Computed values

Within r2SCAN+U, tetragonal rubidium cobalt oxide (RbCoO$_{2}$) [P4/nmm, tetragonal] is found to have a heat of formation of -1.38 eV/atom. orthorhombic Mn$_{2}$SiTe$_{4}$ [Pccm, orthorhombic] was studied in r2SCAN+rVV10, where its heat of formation equals -0.34 eV/atom.